DFT results

crystal, space group, theory, remark, result
barium scandium chloride Ba2ScCl7, #4, r²SCAN+rVV10, -, volume of the unit cell (Z = 4) 1101 Å³
barium strontium hafnium oxide BaSr2Hf3O9, #164, AM05, -, unit cell volume (15 atoms) 210.1 Å³; volume per atom 14.00 Å³
PbSb2O6-type SrSb2O6, P-31m, HSE06, -, volume of the conventional unit cell (Z = 1) 130.6 Å³
Li2RhCdSn intermetallic, #160, r²SCAN+rVV10, -, "unit cell volume (hexagonal axes, 15 atoms) 247.7 Å³"
ScAuGa intermetallic, #187, PET-OMAD-S (machine-learned potential), -, unit cell volume (3 atoms) 53.30 Å³
Cd4Mg2TeSSe4, #12, PBEsol0+SOC, -, volume of the conventional unit cell (24 atoms) 525.4 Å³
IrCo3Ni2 intermetallic, #38, SevenNet-0 (machine-learned potential), -, cell volume (12 atoms) 138.4 Å³
CaMgMo2N6, P1, PBEsol, doubtful: it relaxed to a cell whose proportions differ from the given one's by over 8%, conventional cell volume (10 atoms) 138.2 Å³
calcium niobium vanadium oxide Ca3NbVO8, #8, r2SCAN, -, cell volume V (Z = 2) 362.3 Å³; volume per atom 13.94 Å³
B11 AgZr, #129, PBE, -, unit-cell volume (Z = 2) 81.19 Å³
Ta5Pt intermetallic, #12, SevenNet-0 (machine-learned potential), -, conventional cell volume (Z = 2) 214.0 Å³
In4NAs3, #25, PBEsol, -, unit cell volume 194.9 Å³; number of formula units Z 1; volume per atom 24.36 Å³
sodium gold telluride NaAu3Te2, #166, r2SCAN, -, "unit cell volume (hexagonal axes, Z = 3) 579.4 Å³"
ordered Cd0.8Mg0.2S0.2Te0.8, #1, PBEsol, -, unit-cell volume 318.9 Å³; number of atoms in the cell 10; volume per atom 31.89 Å³
gallium aluminum oxide GaAlO3, #8, SevenNet-l3i5 (machine-learned potential), -, volume of the unit cell 205.9 Å³; number of atoms in the cell 20
LaNbCoAu, Amm2, PET-OMat-S (machine-learned potential), -, unit cell volume 169.9 Å³; number of formula units Z 2; volume per atom 21.24 Å³
zinc blende gallium(III) arsenide, -, HSE06, -, conventional cell volume 183.5 Å³; number of atoms in the cell 8; volume per atom 22.94 Å³
zinc-blende BP, F-43m, PBEsol, -, unit cell volume 92.38 Å³; number of atoms in the cell 8; volume per atom 11.55 Å³
FePdNi2 intermetallic, #160, MACE-MPA-0 (machine-learned potential), -, "conventional cell volume (hexagonal axes, 12 atoms) 150.7 Å³"
tin selenide Sn3Se4, #12, PBEsol, -, unit cell volume 382.0 Å³; number of formula units Z 2
barium lanthanum selenide Ba2La2Se5, #63, r²SCAN+rVV10, -, unit cell volume 1207 Å³; number of atoms in the cell 36
indium aluminum arsenide In2AlAs3, #119, r2SCAN, -, unit cell volume (Z = 2) 317.4 Å³
Nb4TeS7, P3m1, r²SCAN+D3(BJ), -, volume of the conventional unit cell (12 atoms) 244.6 Å³
orthorhombic antimony(III) selenide, #62, revPBE+D3, -, unit cell volume (20 atoms) 508.6 Å³; volume per atom 25.43 Å³